Computed values

At the DFT (r2SCAN) level, trigonal Pt₂LaCaSi₂ in P3̄m1, no. 164 shows an interband contribution to ε2 at 0.5 eV of 64, an interband contribution to ε2 at 0.75 eV of 30, an interband contribution to ε2 at 1 eV of 18, an interband contribution to ε2 at 1.25 eV of 20, an interband contribution to ε2 at 1.5 eV of 17 and an interband contribution to ε2 at 2 eV of 11.

At the DFT (r2SCAN) level, the (001) ThCr2Si2-type Co₂BaAs₂ surface (top layer a half layer of Ba, then As) shows a direction-averaged surface stress (tensile positive) of 0.8 N/m.

According to DFT-PBEsol, tetragonal Cs₃TeO₄F in I4/mcm, no. 140 has a formation energy from the elements of -1.74 eV atom⁻¹.

At the DFT-PBEsol level, rhombohedral Sr₂AsAt in R3̄m, no. 166 shows a volume per atom of 36.0 Å³ per atom.